| Formula | Symmetry | Functional | Remark | Result |
|---|---|---|---|---|
| Zn₄Te₃Se | No. 215 | GGA-PBEsol | - | conventional cell volume 212.2 Å³; number of formula units Z 1 |
| ZnMgO₂ | No. 156 | LDA | - | conventional cell volume 183.4 Å³; number of formula units Z 4 |
| Cu₂Sr₃O₅ | No. 71 | r²SCAN | - | conventional cell volume 278.8 Å³; number of atoms in the cell 20; volume per atom 13.94 Å³ |
| FePS₃ | No. 12 | r²SCAN | - | conventional cell volume (Z = 4) 405.8 Å³; volume per atom 20.29 Å³ |
| GaCuZnIr | No. 216 | GGA-PBEsol | - | conventional cell volume 212.5 Å³; number of formula units Z 4 |
| Ca3Al2Ge2 | Immm | r²SCAN | - | conventional cell volume (Z = 2) 347.3 Å³; volume per atom 24.81 Å³ |
| Fe₂S₃ | No. 167 | PET-MAD-S 1.6 (machine-learned potential) | - | conventional cell volume (hexagonal axes) 405.5 Å³; number of atoms in the cell 30; volume per atom 13.52 Å³ |
| NiZrBC | No. 129 | r²SCAN | - | conventional cell volume (Z = 2) 85.28 Å³ |
| Ni₂Y₃La₂ | No. 12 | r²SCAN | - | conventional cell volume 381.4 Å³; number of formula units Z 2 |
| Cu2S | P63/mmc | HSE06+D3 | - | conventional cell volume 85.20 Å³; number of formula units Z 2 |
| NiAs-type RhBi | P63/mmc | r²SCAN+rVV10 | - | conventional cell volume 82.96 Å³; number of formula units Z 2 |
| LuY₄LaO₉ | No. 8 | SevenNet-0 (machine-learned potential) | - | conventional cell volume 430.5 Å³; number of atoms in the cell 30 |
| Zn₂Hg₅Te₇ | No. 119 | GGA-PBEsol | - | conventional cell volume 910.8 Å³; number of atoms in the cell 28 |
| Nb5Cu | P4/mmm | TM | - | conventional cell volume (Z = 1) 100.7 Å³ |
| MgZn2P2 | P-3m1 | r²SCAN+rVV10 | - | conventional cell volume (Z = 1) 85.30 Å³ |
| PdTaY₂S₆ | No. 14 | r²SCAN+rVV10 | - | conventional cell volume (Z = 4) 789.2 Å³; volume per atom 19.73 Å³ |
| Al | Fm-3m | LDA | - | conventional cell volume 62.70 Å³; number of atoms in the cell 4 |
| C15 Pt₂La | No. 227 | GGA-PBEsol | doubtful | conventional cell volume (Z = 8) 464.2 Å³ |
| GaSiO₅B | No. 4 | r²SCAN | - | conventional cell volume (80 atoms) 799.2 Å³ |
| Ta4RuN5 | P-6m2 | GGA-PBEsol | - | conventional cell volume 106.0 Å³; number of atoms in the cell 10 |
| Cu24AsSe9S2 | P1 | r²SCAN | - | conventional cell volume 591.1 Å³; number of atoms in the cell 36 |
| Pd6Te5S | R32 | r²SCAN | - | conventional cell volume (hexagonal axes) 751.8 Å³; number of formula units Z 3; volume per atom 20.88 Å³ |
| AlGa₂P₃ | No. 44 | PET-OMat-S (machine-learned potential) | - | conventional cell volume (Z = 2) 250.5 Å³ |
| Al₃ZnAs₃Se | No. 31 | HSEsol | - | conventional cell volume (Z = 2) 360.0 Å³ |
| AgIr₂Ta | No. 225 | PET-OMat-S (machine-learned potential) | - | conventional cell volume (16 atoms) 256.2 Å³; volume per atom 16.01 Å³ |
| AlB2-type HfB₂ | - | optB88-vdW | - | conventional cell volume 29.80 Å³; number of formula units Z 1; volume per atom 9.934 Å³ |
| NbOBr₂ | No. 5 | vdW-DF-cx | - | conventional cell volume 366.1 Å³; number of formula units Z 4; volume per atom 22.88 Å³ |
| SbTaO₄ | No. 30 | MACE-MPA-0+D3(BJ) (machine-learned potential) | - | conventional cell volume 163.0 Å³; number of formula units Z 2 |
| Au₃W | No. 225 | GGA-PBEsol | - | conventional cell volume (Z = 4) 268.5 Å³; volume per atom 16.78 Å³ |
| MgO | No. 216 | GGA-PBEsol | - | conventional cell volume (8 atoms) 95.56 Å³ |
| Fe3NiB2 | Fmm2 | GGA-PBEsol | - | conventional cell volume 207.7 Å³; number of atoms in the cell 24 |
| baddeleyite-type TiO₂ | - | r²SCAN+rVV10 | - | conventional cell volume (Z = 4) 115.5 Å³ |